Q: What does PBEsol+SOC give for tetragonal intermetallic CoNiGa2 [P4/mmm, no. 123]?
A: The total spin moment per formula unit is 0.70 μB.

Task: estimate the optB86b-vdW result for trigonal TaSeS [P3m1, no. 156].
Answer: total spin moment per formula unit 0.00 μB

Task: estimate the PBEsol result for hexagonal KMgPO4 [P6_3, no. 173].
Answer: total spin moment per formula unit 0.00 μB

Task: estimate the r2SCAN+rVV10 result for WC-type MoN.
Answer: total spin moment per formula unit 0.00 μB

Q: What does HSE06 give for rhombohedral gallium tin tantalum oxide GaSn2TaO6 [R3, no. 146]?
A: The total spin moment per formula unit is 0.00 μB.

Task: estimate the HSE06 result for MgTi2Cu3 [P4/mmm] (remark: another spin order may be lower).
Answer: total spin moment per formula unit 2.16 μB

Q: What does r2SCAN+rVV10 give for monoclinic Tb5GeTe4 [C2/m, no. 12] (remark: 4f moments left out)?
A: The total spin moment per formula unit is 0.00 μB.

Task: estimate the HSE12 result for tetragonal intermetallic TiAg2Al [P4/mmm, no. 123] (remark: another spin order may be lower).
Answer: total spin moment per formula unit 1.38 μB

Task: estimate the r2SCAN result for CuScO2 [P2/c].
Answer: total spin moment per formula unit 0.00 μB

Task: estimate the r2SCAN result for monoclinic lanthanum nickel arsenide La5Ni2As [C2/c, no. 15] (remark: the magnetic order is undecided).
Answer: total spin moment per formula unit 0.17 μB

Q: What does r2SCAN+rVV10 give for tetragonal Cs2TiI2Br4 [I4/mmm, no. 139]?
A: The total spin moment per formula unit is 0.00 μB.

Task: estimate the r2SCAN result for trigonal intermetallic LiNb2Ru3 [P-3m1, no. 164].
Answer: total spin moment per formula unit 0.00 μB